DFT results

Calculations on Tl2Sr2US6 (C2/m, No. 12) with r²SCAN+rVV10 yield an E_form of -1.5 eV atom⁻¹.